crystal & space group & method & result \\
\hline
Li5Ni3Mn2O10 & P-1 & r2SCAN+U & unit cell volume (Z = 1) 169.6 Å³ \\
full-Heusler LiIrGa$_{2}$ & - & GGA-PBEsol & unit cell volume 217.0 Å³; number of formula units Z 4 \\
rhombohedral CaIn$_{2}$P$_{2}$ & R$\bar{3}$m & PET-OMat-S+D3(BJ) (machine-learned potential) & volume of the unit cell (hexagonal axes) 364.3 Å³; number of atoms in the cell 15 \\
tetragonal BaRe$_{2}$P$_{2}$ & I4/mmm & r²SCAN & cell volume V (Z = 2) 204.5 Å³; volume per atom 20.45 Å³ \\
tetragonal Zn$_{3}$STe$_{2}$ & I$\bar{4}$m2 & GGA-PBE & cell volume (Z = 2) 314.5 Å³ \\
tetragonal HfVAl$_{2}$ & P4/mmm & GAM & volume of the unit cell (Z = 1) 65.05 Å³ \\
Pb4HgSeTe4 & R3m & rev-vdW-DF2 & conventional cell volume (hexagonal axes, Z = 3) 1005 Å³ \\
rhombohedral CsRb$_{2}$TlCl$_{6}$ & R3 & SG4 & unit cell volume (hexagonal axes) 1125 Å³; number of formula units Z 3 \\
trigonal Co$_{2}$PtNiCu$_{4}$ & P3m1 & EAM (force field) & unit cell volume (Z = 1) 94.49 Å³ \\
monoclinic Nd$_{4}$N$_{2}$Se$_{3}$ & C2/c & r²SCAN & unit cell volume 869.4 Å³; number of formula units Z 4 \\
orthorhombic BeSe$_{2}$ & Pnnm & DFT-LDA & cell volume V (6 atoms) 100.9 Å³ \\
orthorhombic Ba$_{6}$ZnHg$_{2}$In$_{3}$ & Immm & GGA-PBEsol & cell volume (24 atoms) 841.2 Å³; volume per atom 35.05 Å³ \\
rhombohedral Zn$_{2}$Ti$_{3}$O$_{8}$ & R$\bar{3}$m & HSE & cell volume V (hexagonal axes, Z = 6) 841.6 Å³ \\
GeScSb3S7 & P3m1 & r2SCAN+rVV10 & unit cell volume (12 atoms) 274.9 Å³ \\
rhombohedral KNCO & R3m & r²SCAN & unit cell volume (hexagonal axes, Z = 3) 237.7 Å³ \\
monazite-type SrSeO$_{4}$ & - & revPBE & cell volume 383.5 Å³; number of formula units Z 4; volume per atom 15.98 Å³ \\